Simulation summary

| Crystal | Symmetry | Method | Remark | Result |
|---|---|---|---|---|
| trigonal Sr3ZnSb2O9 | P-3m1, no. 164 | PET-OMat-S (machine-learned potential) | - | conventional cell volume 200.1 Å³; number of formula units Z 1 |
| CdZnSeTe | R3m | r2SCAN meta-GGA | - | cell volume (hexagonal axes) 344.4 Å³; number of formula units Z 3 |
| orthorhombic MoZrS4 (molybdenum zirconium sulfide) | Cmmm, no. 65 | PET-OMAD-S (machine-learned potential) | - | cell volume V 242.2 Å³; number of atoms in the cell 12 |
| Tl3PS4 | I-43m | r2SCAN+rVV10 | - | unit cell volume (Z = 2) 428.6 Å³; volume per atom 26.79 Å³ |
| cubic Th4CN3 | Pm-3m, no. 221 | HSEsol | - | unit-cell volume (8 atoms) 138.6 Å³ |
| Ca2GaSi | Amm2 | DFT (PBEsol) | - | cell volume (8 atoms) 194.7 Å³ |
| tetragonal ordered La4As2.5P0.5 | I-4, no. 82 | r2SCAN+rVV10 | - | cell volume 765.5 Å³; number of atoms in the cell 28; volume per atom 27.34 Å³ |
| HfZn3 | P4/mmm | r2SCAN+SOC | - | unit cell volume (Z = 1) 63.09 Å³ |
| stannite-type Ag2ZnGeS4 | - | HSE06 hybrid DFT | - | cell volume V (Z = 2) 347.6 Å³; volume per atom 21.72 Å³ |
| orthorhombic InGaSe3 (indium gallium selenide) | Cmc21, no. 36 | r2SCAN+rVV10 | - | unit cell volume 512.3 Å³; number of formula units Z 4; volume per atom 25.62 Å³ |
| orthorhombic K3VS4 (potassium tetrathiovanadate) | Pnma, no. 62 | r2SCAN+rVV10 | - | conventional cell volume (32 atoms) 861.4 Å³ |
| tetragonal USi2B2 | P4/mmm, no. 123 | r2SCAN meta-GGA | - | volume of the conventional unit cell (Z = 2) 125.9 Å³ |
| IrPdGe2 | Pmc21 | PET-OMat-S (machine-learned potential) | - | unit cell volume 130.2 Å³; number of formula units Z 2 |
| Cd3HgTe4 | R3m | DFT (PBEsol) | - | cell volume (hexagonal axes) 821.8 Å³; number of atoms in the cell 24; volume per atom 34.24 Å³ |
| tetragonal intermetallic RuNiCo3 | I4mm, no. 107 | PET-OMat-S (machine-learned potential) | - | volume of the unit cell (Z = 2) 116.2 Å³ |
| fluorite-type cobalt disilicide | - | GFN1-xTB (tight binding) | - | cell volume V 164.1 Å³; number of formula units Z 4; volume per atom 13.68 Å³ |
| monoclinic C14H24Si2 | C2/m, no. 12 | r2SCAN+D3(BJ) | doubtful: the cell isn't fully relaxed | unit cell volume (Z = 2) 760.9 Å³; volume per atom 9.511 Å³ |
| tetragonal AlPS4 (aluminum thiophosphate) | I-4, no. 82 | PET-OMAD-S (machine-learned potential) | - | unit cell volume 264.1 Å³; number of formula units Z 2 |
| ScBN2 | R3m | HSE06 hybrid DFT | - | volume of the unit cell (hexagonal axes, 12 atoms) 119.6 Å³ |
| tetragonal GaAl4As4Bi | I-4m2, no. 119 | GFN1-xTB (tight binding) | - | unit cell volume (20 atoms) 497.2 Å³ |
| rhombohedral intermetallic MoCu5 | R-3c, no. 167 | DFT (PBE) | - | volume of the unit cell (hexagonal axes, 36 atoms) 455.8 Å³; volume per atom 12.66 Å³ |
| Sn2ZnTe3 | P-3m1 | DFT (PBEsol) | - | unit-cell volume (6 atoms) 168.4 Å³; volume per atom 28.07 Å³ |
| Ge3Sn | R3m | SevenNet-l3i5 (machine-learned potential) | - | volume of the unit cell (hexagonal axes, 12 atoms) 316.0 Å³; volume per atom 26.33 Å³ |
| tetragonal Be2NiO3 (beryllium nickel oxide) | P42/mmc, no. 131 | r2SCAN meta-GGA | - | unit cell volume (12 atoms) 93.12 Å³ |